PBEsol run on Sc₃RuIr₂Ga₃ (P-62m) finished: conventional cell volume = 145.5 Å³, number of formula units Z = 1
r2SCAN run on Ta₂NbN₃ (P-62m) finished: conventional cell volume = 68.22 Å³, number of atoms in the cell = 6
r²SCAN+rVV10 run on Mo₃B₂S₉ (P-62m) finished: conventional cell volume (14 atoms) = 252.3 Å³
MACE-MPA-0 (machine-learned potential) run on FeIrMnAl (F-43m) finished: conventional cell volume (Z = 4) = 214.7 Å³
r2SCAN run on TiAuGa (F-43m) finished: conventional cell volume (12 atoms) = 221.4 Å³
r2SCAN run on Mg₅Zn₃In₃ (P1) finished: conventional cell volume (Z = 1) = 227.3 Å³
PBEsol run on Ni3Sn-type lanthanum trialuminide finished: conventional cell volume = 173.4 Å³, number of formula units Z = 2
rVV10 run on ordered Sr₀.₅Ca₀.₅I₂ (P2/m) finished: conventional cell volume (6 atoms) = 254.5 Å³, volume per atom = 42.42 Å³
r2SCAN run on Ba₂PbHfO₆ (Fm-3m) finished: conventional cell volume = 604.8 Å³, number of atoms in the cell = 40, volume per atom = 15.12 Å³
PBEsol run on Ir2Co3Si10 (R-3m) finished: conventional cell volume (hexagonal axes) = 609.8 Å³, number of atoms in the cell = 45, volume per atom = 13.55 Å³
r2SCAN run on TlAgTe (Pnma) finished: conventional cell volume = 342.0 Å³, number of atoms in the cell = 12, volume per atom = 28.50 Å³
r²SCAN+U run on K₂Fe₃(P₂O₇)₂·2H₂O (P2₁/c) finished: conventional cell volume (Z = 2) = 691.4 Å³, volume per atom = 11.92 Å³
r2SCAN run on KZr₂CO₂ (P-3m1) finished: conventional cell volume = 83.34 Å³, number of atoms in the cell = 6, volume per atom = 13.89 Å³
HSE06 run on ordered Mg₀.₇₅Hg₀.₂₅Se (Cmmm) finished: conventional cell volume = 341.9 Å³, number of atoms in the cell = 16
HSE06 run on RbMg₂Hg₂As₃ (Pmmm) finished: conventional cell volume (8 atoms) = 213.7 Å³
PBE run on tantalum monosulfide (TaS) (P-6m2) finished: conventional cell volume (Z = 1) = 31.03 Å³
r2SCAN run on LaPdBi (F-43m) finished: conventional cell volume (12 atoms) = 331.9 Å³
PBEsol run on MnFe3N4 (Pc) finished: conventional cell volume (16 atoms) = 146.6 Å³, volume per atom = 9.165 Å³
HSE06 run on Lu₃ScS₃O₄ (Amm2) finished: conventional cell volume = 341.6 Å³, number of formula units Z = 2, volume per atom = 15.53 Å³
r²SCAN+U run on Ba₃Fe₂O₆ (I4/mmm) finished: conventional cell volume (22 atoms) = 344.3 Å³
TM run on PdAuAl₂ (Fm-3m) finished: conventional cell volume (16 atoms) = 237.8 Å³
HSE06 run on CaAg4P2 (Cmmm) finished: conventional cell volume (Z = 2) = 259.7 Å³
PET-OMATPES (a learned potential that was trained on r²SCAN), at its own relaxed structure and not DFT's run on orthorhombic palladium disulfide (Pbca) finished: conventional cell volume = 240.7 Å³, number of formula units Z = 4
r²SCAN+U+rVV10 run on silica (SiO₂) (C2/m) finished: conventional cell volume = 338.4 Å³, number of atoms in the cell = 24, volume per atom = 14.10 Å³